Calculated properties

r2SCAN meta-GGA run on Pb1 Sb2 Zn2 (I4cm) finished: magnetic moment = 0.00 μB/atom